DFT results

DFT (r2SCAN) gives Co21Sn2B6 (Fm-3m, #225) a phonon band center of 262 cm-1, a θD (from mean phonon frequency) of 503 K, a vibrational zero-point energy of 48.8 meV atom⁻¹ and a mass-specific isochoric heat capacity at 298 K of 0.403 J g⁻¹ K⁻¹. hybrid DFT (HSE06) gives the Al4TiO8(20-1) surface (C2/m, #12) (outermost layer O, subsurface Al, from the bulk band edges) a surface ionization potential of 10.06 eV. DFT (PBEsol) predicts that ordered Sr0.5Ca0.5O (P4/mmm, #123) (pressurized to 4 GPa) (remark: without LO-TO splitting) has a highest-frequency Γ mode without LO–TO splitting of 395 cm-1. DFT (r2SCAN) gives Ti4C2As (Cmcm, #63) an interband contribution to ε2 at 3 eV of 16 and an interband contribution to ε2 at 5 eV of 10. Boltzmann equation in PET-OMat, on a structure that the potential relaxed and DFT didn't gives GaV2O4F (C2/m, #12) (temperature: 300) (remark: without scattering by spins) an average lattice thermal conductivity at room temperature from the Boltzmann transport equation with a machine-learned potential of 12.88 W m⁻¹ K⁻¹, a maximum directional lattice thermal conductivity κ_lat at room temperature (BTE with MLIP force constants) of 26.44 W m⁻¹ K⁻¹, a smallest principal value of the MLIP-based BTE lattice thermal conductivity tensor at room temperature of 4.43 W m⁻¹ K⁻¹, a ratio of largest to smallest principal lattice thermal conductivity at room temperature from the phonon Boltzmann equation with a machine-learnt potential of 5.97, an isotropic average of κl at room temperature in the absence of isotopic disorder (MLFF-based Boltzmann transport calculation) of 12.96 W m⁻¹ K⁻¹ and a κph(300 K) along a from Boltzmann transport with a machine-learned force field of 7.22 W m⁻¹ K⁻¹. hybrid DFT (HSE06) gives Mn3Pt2Fe3 (R-3m, #166) (pressurized to 4.5 GPa) (remark: not the ground state; doubtful: the run may have ended in a false, metastable or unconverged electronic or spin state) a DOS near EF (about ±0.2 eV) of 0.202 states/eV per atom, a spin polarisation in the vicinity of the Fermi level of 31.22 % and a maximum atom-resolved spin moment of 3.888 μ_B. DFT (r2SCAN) predicts that Ba6Ag5Sn (Immm, #71) has a density of states at the Fermi level of 0.78 per eV per atom. DFT (r2SCAN) gives Na3ZnH5 (I4/mcm, #140) a mean atoms-in-molecules (AIM) basin volume for Na of 9.6 Å³, a mean atoms-in-molecules (AIM) basin volume for Zn of 16.7 Å³ and a mean atoms-in-molecules (AIM) basin volume for H of 12.9 Å³. DFT (r2SCAN) predicts that La3NiAu (C2/m) has a number of interstitial electrons per formula unit of 0.03. DFT (r2SCAN) gives CaY2O4 (Fd-3m, #227) a low-frequency dielectric constant of 12.6. DFT (r2SCAN) predicts that TaNb2B3O12 (I41/amd, #141) has a net magnetic moment μ of 0.00 Bohr magnetons per atom. DFT (r2SCAN) gives praseodymium oxytelluride (I4/mmm, #139) a minimum praseodymium–oxygen bond distance d_min of 2.37 Å and a minimum praseodymium–tellurium bond distance d_min of 3.57 Å. hybrid DFT (HSE06) gives P_Si–Ti_Hf in hafnium silicate (I41/amd, #141) a (-2/-3) level relative to the valence band maximum of 6.41 eV and a (-2/-3) level's depth below the conduction band minimum of 0.83 eV. r2SCAN+rVV10 predicts that PdTeO3 (P21/m) (+2% biaxial strain in the (001) plane) has a longest Te bond length in the first coordination shell of 1.961 Å and a perpendicular strain ε⊥ along the (001) normal of -1.767 %. PET-OMat-S (machine-learned potential) gives MnPd11 (Immm, #71) ((001) plane strained biaxially by +1.6%, remaining dimensions unchanged) (remark: not the ground state) an energy relative to the unstrained structure of 7.393 meV atom⁻¹ and an average in-plane stress (σxx + σyy)/2 (tensile > 0) of 4.818 GPa. DFT (r2SCAN) predicts that Ti2InC (R-3m, #166) has a Ti 3d contribution to N(EF) in states per eV per Ti atom of 0.52, an In 5s contribution to N(EF) in states per eV per In atom of 0.026, an In 5p contribution to N(EF) in states per eV per In atom of 0.15 and a C 2p contribution to N(EF) in states per eV per C atom of 0.031. PET-OMAD-S (machine-learned potential) gives Nb2AuC (R3m, #160) a lowest optical-branch frequency at the BZ center (negative for an imaginary mode) of 88.74 cm-1. DFT (r2SCAN) gives Ti5VSb2 (P-4m2, #115) a Ti 3d contribution to N(EF) in states per eV per Ti atom of 1.31, a V 3d contribution to N(EF) in states per eV per V atom of 0.87, a Sb 5s contribution to N(EF) in states per eV per Sb atom of 0.015 and a Sb 5p contribution to N(EF) in states per eV per Sb atom of 0.11. r2SCAN-L predicts that MnP-type palladium monosilicide ((100) plane strained biaxially by -1.2%) has a DOS near EF (about ±0.2 eV) of 0.288 states/eV per atom and an average in-plane stress (σxx + σyy)/2 (tensile > 0) of -2.684 GPa. DFT (r2SCAN) predicts that Sc4InSbO (Cmcm, #63) has a mean atomic volume of 20.2 A^3/atom. DFT (r2SCAN) gives VFe2Ir (P4/mmm, #123) an interband contribution to ε2 at 3 eV of 25 and an interband contribution to ε2 at 5 eV of 7.7. r2SCAN+U predicts that Mn7F18 (P-1, #2) has a formation energy relative to the convex hull of 48 meV atom⁻¹ and a density of 3.20 g/cm^3. DFT (r2SCAN) gives ordered Ba0.75Sr0.25SnO3 (Pmmm, #47) a ΔE(VB1–VB2) of 0.00 eV. r2SCAN+rVV10 gives La4BiTe7 (P-4m2) an ωp of 4.65 eV, an rms electron group velocity at EF of 12.4 ×10⁵ m/s, a product of electrical resistivity ρ and carrier mean free path λ of 29.3 ×10⁻¹⁶ Ω m², a plasma frequency along the direction where it is lowest of 0.31 eV, a plasma frequency along the direction where it is highest of 5.69 eV and a ρλ product along the best axis of 19.7 ×10⁻¹⁶ Ω m².